Computed values

Within DFT (r2SCAN), Hf3Ga2Al2 (Immm) is found to have a main component V_zz of the EFG tensor at Ga of 4.93 ×10²¹ V/m², an electric field gradient asymmetry η at the gallium nucleus of 0.23, a Ga quadrupolar coupling constant C_Q (absolute value) of 20.4 MHz, a highest pure quadrupole resonance frequency of gallium of 10.3 MHz, a main component V_zz of the EFG tensor at Al of 1.40 ×10²¹ V/m² and an electric field gradient asymmetry η at the aluminum nucleus of 0.36. Within DFT (r2SCAN), TiIrBi (F-43m) is found to have a shear modulus μ of 51.9 GPa, a Young modulus of 140 GPa, a negative ratio of transverse to axial strain of 0.35, a crystallographic density D_x of 12.1 g/cc, a bulk modulus B of 151 GPa and a universal anisotropy factor A_U of 0.01.